DFT results

formula & space group & theory & remark & result \\
\hline
C5H4Cl2Cu3N3 & P21/m & DFT-HSE06 & - & computed least direct gap 2.12 eV; computed band gap with spin-orbit coupling 2.11 eV \\
magnesium manganese oxide MgMn$_3$O$_7$ & R$\bar{3}$ & DFT-HSE06 & - & computed least direct gap 3.76 eV \\
iron oxide Fe$_{13}$O$_{15}$ & P$\bar{1}$ & DFT-HSE06 & - & computed least direct gap 1.99 eV \\
Na$_2$DyWO$_4$(PO$_4$) & Ibca & DFT-HSE06 & 4f levels left out & computed least direct gap 6.48 eV; computed band gap with spin-orbit coupling 6.42 eV; computed least direct gap with spin-orbit coupling 6.43 eV \\
barium dysprosium zinc oxide Ba$_5$Dy$_8$Zn$_4$O$_{21}$ & I4/m & DFT-HSE06 & 4f levels left out & computed least direct gap 4.93 eV \\
C$_{17}$H$_{16}$N$_2$O$_4$ & P$\bar{1}$ & DFT-HSE06 & - & computed least direct gap 4.22 eV; computed band gap with spin-orbit coupling 4.16 eV \\
C$_{12}$H$_{13}$N$_2$O$_8$V & P$\bar{1}$ & DFT-HSE06 & - & computed least direct gap 4.45 eV; computed band gap with spin-orbit coupling 4.40 eV \\
RaBiO$_2$Br & Cmcm & DFT-HSE06 & - & computed least direct gap 4.12 eV; computed band gap with spin-orbit coupling 3.82 eV; computed least direct gap with spin-orbit coupling 3.86 eV \\
AgMgBeAlTe$_4$ & Pc & DFT-HSE06 & - & computed least direct gap 2.90 eV \\
yttrium silver tin sulfide YAgSn$_2$S$_4$ & P2/m & DFT-HSE06 & - & computed least direct gap 1.34 eV; computed band gap with spin-orbit coupling 1.10 eV; computed least direct gap with spin-orbit coupling 1.31 eV \\
osmium fluoride OsF$_6$ & Pnma & DFT-HSE06 & - & computed least direct gap 1.66 eV \\
ordered W$_{0.25}$Mo$_{0.75}$Se$_2$ & P$\bar{6}$m2 & HSE06+D3 & - & computed least direct gap 1.91 eV; computed band gap with spin-orbit coupling 1.06 eV; density 8.10 g/cm³; energy above competing phases 1 meV/atom \\
thallium cobalt manganese chloride TlCoMnCl$_6$ & P1 & DFT-HSE06 & - & computed least direct gap 1.21 eV; computed band gap with spin-orbit coupling 1.07 eV \\
CsMnS2 & C2/c & DFT-HSE06 & - & computed least direct gap 1.34 eV \\
zinc manganese chromium oxide ZnMnCr$_2$O$_6$ & R3 & r2SCAN+U & - & computed least direct gap 1.63 eV \\
CuCoF3 & Pmn21 & r2SCAN+U & - & computed least direct gap 1.80 eV \\
sodium plutonium titanium sulfide Na$_3$Pu$_2$TiS$_6$ & C2/m & DFT-r2SCAN & - & computed least direct gap 0.30 eV; computed band gap with spin-orbit coupling 0.00 eV \\
KAsP2S6 & P21 & DFT-HSE06 & - & computed least direct gap 3.17 eV; computed band gap with spin-orbit coupling 3.17 eV \\
yttrium copper oxide YCu$_7$O$_{12}$ & Im$\bar{3}$ & DFT-HSE06 & - & computed least direct gap 2.06 eV \\
thallium thulium protactinium selenide Tl$_2$Tm$_2$PaSe$_6$ & C2/m & DFT-HSE06 & 4f levels left out & computed least direct gap 2.18 eV \\
NaMo$_2$O$_4$F$_5$ & C2 & HSE06+D3 & - & computed least direct gap 5.44 eV; density 3.37 g/cm³ \\
RbPbTmBr6 & P312 & r2SCAN+rVV10 & 4f levels left out & computed least direct gap 4.46 eV \\
K$_2$Li$_2$NbAlAs$_4$ & C222 & DFT-r2SCAN & - & computed least direct gap 0.81 eV; computed band gap with spin-orbit coupling 0.08 eV \\
Tl2Al(BO3)3 & C2/c & r2SCAN+rVV10 & - & computed least direct gap 2.51 eV \\